DFT results

Compound	Space group	Method	Result
tetragonal SiTa	I-4m2	PW91	cell volume V (Z = 2) 67.97 Å³
Cu7Sn2S8	Amm2	r2SCAN	cell volume V (34 atoms) 635.1 Å³
triclinic MgCu8Y3O16	P1	r2SCAN+U	cell volume V 296.8 Å³; number of formula units Z 1
tetragonal CuCo4Hf5	P4/mmm	r2SCAN	cell volume V 160.9 Å³; number of atoms in the cell 10
rhombohedral NbScNi2O6	R3	r2SCAN+U	cell volume V (hexagonal axes, 30 atoms) 327.3 Å³
monoclinic GeSSe	Cc	MS1	cell volume V (12 atoms) 326.1 Å³
tetragonal PdLaGe2Si	I4mm	TM	cell volume V 189.9 Å³; number of atoms in the cell 10
tetragonal In2HgMg	P4/mmm	r2SCAN+rVV10	cell volume V 91.40 Å³; number of formula units Z 1
KLaTi2O6	P4/mmm	LDA	cell volume V 114.9 Å³; number of atoms in the cell 10
trigonal HgAsSb	P3m1	HSE06	cell volume V (Z = 1) 79.22 Å³
orthorhombic ULuSe4	Imm2	r2SCAN	cell volume V 292.0 Å³; number of atoms in the cell 12
monoclinic samarium sesquioxide	-	r2SCAN	cell volume V (Z = 6) 448.5 Å³
tetragonal SnAg2CaSe4	I-4	PBEsol	cell volume V 457.7 Å³; number of atoms in the cell 16
MgIn	R-3m	r2SCAN	cell volume V (hexagonal axes, Z = 3) 139.8 Å³
hexagonal Ru5B2	P63/mmc	r2SCAN	cell volume V (14 atoms) 164.2 Å³; volume per atom 11.73 Å³
trigonal Ga3N2Sb	P3m1	MACE-MPA-0 (machine-learned potential)	cell volume V (12 atoms) 204.6 Å³